Q: What does r²SCAN give for tetragonal Ca$_{2}$PdIn in P4/mmm, no. 123?
A: The 11 component of the elastic stiffness tensor in Voigt notation is 74.5 GPa, the 12 component of the elastic stiffness tensor in Voigt notation is 27.9 GPa, the 13 component of the elastic stiffness tensor in Voigt notation is 41.3 GPa, the 33 component of the elastic stiffness tensor in Voigt notation is 54.5 GPa, the 44 component of the elastic stiffness tensor in Voigt notation is 27.8 GPa and the 66 component of the elastic stiffness tensor in Voigt notation is 32.4 GPa.

Q: What does r2SCAN+rVV10 give for orthorhombic AlCrSe$_{3}$ in Cmc2$_{1}$, no. 36?
A: The 11 component of the elastic stiffness tensor in Voigt notation is 116 GPa, the 12 component of the elastic stiffness tensor in Voigt notation is 17.5 GPa, the 13 component of the elastic stiffness tensor in Voigt notation is 35.0 GPa, the 22 component of the elastic stiffness tensor in Voigt notation is 42.1 GPa, the 23 component of the elastic stiffness tensor in Voigt notation is 12.6 GPa and the 33 component of the elastic stiffness tensor in Voigt notation is 131 GPa.

Task: estimate the r²SCAN result for trigonal Zr$_{2}$N$_{2}$Te in P$\bar{3}$m1, no. 164.
Answer: 11 component of the elastic stiffness tensor in Voigt notation 238 GPa, 12 component of the elastic stiffness tensor in Voigt notation 116 GPa, 13 component of the elastic stiffness tensor in Voigt notation 81.9 GPa, 33 component of the elastic stiffness tensor in Voigt notation 230 GPa, 44 component of the elastic stiffness tensor in Voigt notation 80.9 GPa and 14 component of the elastic stiffness tensor in Voigt notation -1.6 GPa

Q: What does r²SCAN give for tetragonal LaIr$_{2}$GaP in P4/nmm, no. 129?
A: The 11 component of the elastic stiffness tensor in Voigt notation is 207 GPa, the 12 component of the elastic stiffness tensor in Voigt notation is 164 GPa, the 13 component of the elastic stiffness tensor in Voigt notation is 138 GPa, the 33 component of the elastic stiffness tensor in Voigt notation is 246 GPa, the 44 component of the elastic stiffness tensor in Voigt notation is 81.0 GPa and the 66 component of the elastic stiffness tensor in Voigt notation is 68.4 GPa.

Task: estimate the r²SCAN result for monoclinic Ca$_{5}$As$_{4}$P$_{4}$ in C2/m, no. 12.
Answer: 11 component of the elastic stiffness tensor in Voigt notation 98.3 GPa, 12 component of the elastic stiffness tensor in Voigt notation 26.7 GPa, 13 component of the elastic stiffness tensor in Voigt notation 28.0 GPa, 22 component of the elastic stiffness tensor in Voigt notation 103 GPa, 23 component of the elastic stiffness tensor in Voigt notation 26.0 GPa and 33 component of the elastic stiffness tensor in Voigt notation 98.3 GPa

Q: What does r²SCAN give for triclinic Hf$_{2}$ON$_{2}$ in P1, no. 1?
A: The 24 component of the elastic stiffness tensor in Voigt notation is -1.3 GPa, the 25 component of the elastic stiffness tensor in Voigt notation is -1.9 GPa, the 26 component of the elastic stiffness tensor in Voigt notation is -6.6 GPa, the 34 component of the elastic stiffness tensor in Voigt notation is -0.6 GPa, the 35 component of the elastic stiffness tensor in Voigt notation is -0.6 GPa and the 36 component of the elastic stiffness tensor in Voigt notation is 6.8 GPa.

Q: What does r²SCAN give for monoclinic AgUVO$_{6}$ in P2$_{1}$/c, no. 14?
A: The 44 component of the elastic stiffness tensor in Voigt notation is 41.4 GPa, the 55 component of the elastic stiffness tensor in Voigt notation is 17.4 GPa, the 66 component of the elastic stiffness tensor in Voigt notation is 13.1 GPa, the 15 component of the elastic stiffness tensor in Voigt notation is -22.3 GPa, the 25 component of the elastic stiffness tensor in Voigt notation is -16.8 GPa and the 35 component of the elastic stiffness tensor in Voigt notation is -24.8 GPa.

Task: estimate the r²SCAN result for orthorhombic ErReB$_{4}$ in Pbam, no. 55.
Answer: 44 component of the elastic stiffness tensor in Voigt notation 199 GPa, 55 component of the elastic stiffness tensor in Voigt notation 203 GPa and 66 component of the elastic stiffness tensor in Voigt notation 231 GPa

Q: What does r²SCAN give for tetragonal MgNi$_{4}$Zn$_{5}$ in P4/mmm, no. 123 (remark: elastically unstable)?
A: The 11 component of the elastic stiffness tensor in Voigt notation is 141 GPa, the 12 component of the elastic stiffness tensor in Voigt notation is 144 GPa, the 13 component of the elastic stiffness tensor in Voigt notation is 99.0 GPa, the 33 component of the elastic stiffness tensor in Voigt notation is 156 GPa, the 44 component of the elastic stiffness tensor in Voigt notation is 99.5 GPa and the 66 component of the elastic stiffness tensor in Voigt notation is 104 GPa.

Q: What does r2SCAN+rVV10 give for CsInBr3 in P-1?
A: The 24 component of the elastic stiffness tensor in Voigt notation is 3.3 GPa, the 25 component of the elastic stiffness tensor in Voigt notation is 0.4 GPa, the 26 component of the elastic stiffness tensor in Voigt notation is -1.7 GPa, the 34 component of the elastic stiffness tensor in Voigt notation is 3.4 GPa, the 35 component of the elastic stiffness tensor in Voigt notation is 2.3 GPa and the 36 component of the elastic stiffness tensor in Voigt notation is 0.9 GPa.

Q: What does r2SCAN+rVV10 give for triclinic C$_{6}$H$_{18}$Cl$_{2}$N$_{2}$O$_{2}$ in P$\bar{1}$, no. 2?
A: The 44 component of the elastic stiffness tensor in Voigt notation is 9.6 GPa, the 55 component of the elastic stiffness tensor in Voigt notation is 7.8 GPa, the 66 component of the elastic stiffness tensor in Voigt notation is 7.3 GPa, the 14 component of the elastic stiffness tensor in Voigt notation is 1.3 GPa, the 15 component of the elastic stiffness tensor in Voigt notation is 0.6 GPa and the 16 component of the elastic stiffness tensor in Voigt notation is -1.5 GPa.

Task: estimate the r2SCAN+rVV10 result for monoclinic Ba$_{2}$Hf$_{3}$Se$_{8}$ in C2/m, no. 12.
Answer: 44 component of the elastic stiffness tensor in Voigt notation 22.2 GPa, 55 component of the elastic stiffness tensor in Voigt notation 24.4 GPa, 66 component of the elastic stiffness tensor in Voigt notation 3.1 GPa, 15 component of the elastic stiffness tensor in Voigt notation 0.0 GPa, 25 component of the elastic stiffness tensor in Voigt notation 4.0 GPa and 35 component of the elastic stiffness tensor in Voigt notation 2.4 GPa

Q: What does r²SCAN give for Zr6RuAl2 in P-62m?
A: The 11 component of the elastic stiffness tensor in Voigt notation is 183 GPa, the 12 component of the elastic stiffness tensor in Voigt notation is 82.1 GPa, the 13 component of the elastic stiffness tensor in Voigt notation is 73.0 GPa, the 33 component of the elastic stiffness tensor in Voigt notation is 175 GPa and the 44 component of the elastic stiffness tensor in Voigt notation is 54.3 GPa.

Q: What does r2SCAN+rVV10 give for C10H16Li4N2O10 in P-1?
A: The 45 component of the elastic stiffness tensor in Voigt notation is -2.1 GPa, the 46 component of the elastic stiffness tensor in Voigt notation is 6.6 GPa and the 56 component of the elastic stiffness tensor in Voigt notation is -1.6 GPa.

Task: estimate the r²SCAN result for orthorhombic YNiAl$_{3}$ in Pnma, no. 62.
Answer: 11 component of the elastic stiffness tensor in Voigt notation 191 GPa, 12 component of the elastic stiffness tensor in Voigt notation 51.9 GPa, 13 component of the elastic stiffness tensor in Voigt notation 53.4 GPa, 22 component of the elastic stiffness tensor in Voigt notation 190 GPa, 23 component of the elastic stiffness tensor in Voigt notation 69.3 GPa and 33 component of the elastic stiffness tensor in Voigt notation 180 GPa

Q: What does r2SCAN+rVV10 give for triclinic C$_{22}$H$_{42}$ in P$\bar{1}$, no. 2?
A: The 45 component of the elastic stiffness tensor in Voigt notation is 3.4 GPa, the 46 component of the elastic stiffness tensor in Voigt notation is 2.9 GPa and the 56 component of the elastic stiffness tensor in Voigt notation is 1.1 GPa.